First-principles data

Hg3Ag3ScZr (No. 6) was studied in r²SCAN, where its cell volume (Z = 1) equals 159.1 Å³.